{"formula": "Na2MnF4", "sg": "Pbam", "xc": "r²SCAN+U", "magnitude of the Mn quadrupole coupling constant [MHz]": 25.3, "highest Mn NQR frequency [MHz]": 6.86}
{"formula": "film of tetragonal SrS2(001) on cubic BeSe(110)", "xc": "r²SCAN+rVV10 with HSE06 band edges", "hole barrier from SrS2 into BeSe [eV]": 0.17, "electron barrier from BeSe into SrS2 [eV]": -0.79}
{"formula": "CaSO4", "sg": "P6422", "case": "calculated at 300 K", "xc": "r²SCAN", "90% thermal conductivity accumulation frequency at 100 nm grain size [cm^-1]": 193}
{"formula": "WCrPt2", "sg": "Cmmm", "xc": "SevenNet-l3i5 (machine-learned potential)", "remark": "not the ground state", "incompressibility [GPa]": 284}
{"formula": "Nb5Ga", "sg": "P2/m", "xc": "MACE-MPA-0 (machine-learned potential)", "volume per atom [A^3/atom]": 17.6}
{"formula": "amorphous Al22.1Ca16.6Ge3.8O57.4", "xc": "r²SCAN with HSE06's shift", "remark": "a learned potential made the glass", "theoretical Tauc gap [eV]": 5.158, "refractive index at 633 nm": 1.692}
{"formula": "CdZnS2", "sg": "P-4m2", "case": "S_{i} (q = 0), relative to the pure elements, supercell of 32 atoms", "xc": "MACE-MPA-0 (machine-learned potential)", "E_f [eV]": 1.66}
{"formula": "Rh8Ir", "sg": "I4/mmm", "xc": "r²SCAN", "enthalpy of formation [eV per atom]": -0.01}
{"formula": "HfS3", "sg": "P21/m", "case": "N_{S}, at (0.62, 0.25, 0.83) on a 2e lattice site", "xc": "r²SCAN+rVV10 with HSE06 band edges", "transition level ε(+1/0) measured from the VBM [eV]": 0.28, "transition level ε(+1/0) measured down from the CBM [eV]": 1.70, "transition level ε(0/−1) measured from the VBM [eV]": 1.22, "transition level ε(0/−1) measured down from the CBM [eV]": 0.75}
{"formula": "KCrVOS2", "sg": "Imma", "xc": "r²SCAN", "enthalpy of formation [eV per atom]": -1.61}
{"formula": "amorphous Al30Y10O60", "xc": "r²SCAN+rVV10", "remark": "a learned potential made the glass", "harmonic lattice specific heat CV at 100 K [J/g·K]": 0.208, "harmonic lattice specific heat CV at 150 K [J/g·K]": 0.349, "harmonic lattice specific heat CV at 200 K [J/g·K]": 0.468, "harmonic lattice specific heat CV at 250 K [J/g·K]": 0.564, "harmonic lattice specific heat CV at room temperature [J/g·K]": 0.639, "harmonic lattice specific heat CV at 400 K [J/g·K]": 0.739}
{"formula": "W2NiIr", "sg": "Pmmm", "xc": "r²SCAN", "Vzz(W) [×10²¹ V/m²]": 7.66, "Vzz(Ni) [×10²¹ V/m²]": 2.10, "electric field gradient asymmetry η at the nickel nucleus": 0.68, "magnitude of the Ni quadrupole coupling constant [MHz]": 8.24, "highest Ni NQR frequency [MHz]": 4.43}
{"formula": "Na2GdCl5", "sg": "Pnma", "xc": "r²SCAN+U, at the ground state's structure", "estimated depth of the Ce³⁺ 5d level below the conduction band edge [eV]": 0.78}
{"formula": "La2FeZnO6", "sg": "R-3", "case": "Sr_{La}, site fraction 1/8", "xc": "GGA-PBEsol", "density of electronic states g(E) within roughly 0.4 eV on either side of the Fermi level [states/eV per atom]": 0.367, "spin polarization near EF [%]": -96.11, "net spin magnetic moment per cell [μ_B]": 9, "maximum atom-resolved spin moment [μ_B]": 1.805}
{"formula": "MgSnP2", "sg": "I-42d", "xc": "AMSET without the carriers' screening of phonons (r²SCAN's bands fitted to HSE06's, with spin-orbit coupling)", "μe (AMSET, 900 K) [cm²/Vs]": 71, "peak n-type thermoelectric power factor S²σ at 900 K from AMSET [μW/(cm K²)]": 38.2, "thermoelectric power from AMSET for 10¹⁹ electrons/cm³ at 900 K [μV/K]": -339, "peak dimensionless figure of merit for electron carriers at 900 K with an assumed phonon thermal conductivity κph": 0.91, "electron mobility μe at 900 K along the second-highest-mobility axis (AMSET) [cm²/Vs]": 71, "electron POP scattering rate at 900 K (undoped crystal) [per ps]": 71.2}
{"formula": "Sr3Ir4Ga4", "sg": "I-43m", "xc": "r²SCAN", "average self-force constant of Sr [N/m]": 69, "average self-force constant of Ir [N/m]": 184, "average self-force constant of Ga [N/m]": 132}
{"formula": "Ba2CaBi2", "sg": "Cmc21", "case": "Bi_{i}, optimal growth conditions for forming the defect", "xc": "r²SCAN+rVV10 with HSE06 band edges", "energy of defect formation with the Fermi level at the gap centre [eV]": 1.80}
{"formula": "GeH2", "sg": "P43212", "xc": "rVV10", "lowest Γ-point phonon frequency excluding acoustic modes (imaginary reported as negative) [cm^-1]": 39.52}
{"formula": "β-SnSe", "sg": "Cmcm", "xc": "HSE06 + spin-orbit coupling", "Seebeck coefficient S of the undoped material at room temperature [μV/K]": 170, "Seebeck coefficient S of the undoped material at 600 K [μV/K]": 79, "Seebeck coefficient S of the undoped material at 900 K [μV/K]": 36}
{"formula": "HfCoCuAl", "sg": "Pmm2", "xc": "GGA-PBEsol", "remark": "without LO-TO splitting", "highest optical phonon frequency at Γ [cm^-1]": 350}
{"formula": "K3NaCo2Cl8", "sg": "P-3m1", "xc": "r²SCAN+U+rVV10 shifted to the HSE06 gap", "energy at which direct absorption first reaches 1 per micrometre [eV]": 4.61, "theoretical absorption onset relative to the band gap [eV]": 0.06, "energy at which direct absorption first reaches 10 per micrometre [eV]": 4.97, "coefficient of direct absorption for 589 nm light [per μm]": 0.00, "maximum theoretical PV efficiency for a 0.5-micrometer-thick absorber (direct absorption only) [%]": 0.0}
{"formula": "Ag4(SO4)Te", "sg": "P213", "xc": "r²SCAN", "Ag root mean square displacement (1D RMSD) at 0 K [Å]": 0.050, "Te root mean square displacement (1D RMSD) at 0 K [Å]": 0.041, "S root mean square displacement (1D RMSD) at 0 K [Å]": 0.047, "O root mean square displacement (1D RMSD) at 0 K [Å]": 0.071}
{"formula": "orthorhombic SiAs2", "case": "Te_{As}, Wyck. 4h, x/a = 0.1, y/b = 0.61, z/c = 0.5", "xc": "r²SCAN+rVV10 with HSE06 band edges", "remark": "further charges may be stable", "PL FWHM (300 K, hole capture, initial charge 0) [eV]": 0.30}
{"formula": "MgCdTe2", "sg": "Pmc21", "case": "valence-band holes", "xc": "HSE06 + spin-orbit coupling", "Seebeck coefficient S at T = 900 K and doping concentration 1e+18 cm⁻³ [μV/K]": 656, "Seebeck coefficient S at T = 900 K and doping concentration 1e+19 cm⁻³ [μV/K]": 458, "Seebeck coefficient S at T = 900 K and doping concentration 1e+20 cm⁻³ [μV/K]": 265, "Seebeck coefficient S at T = 900 K and doping concentration 1e+21 cm⁻³ [μV/K]": 98}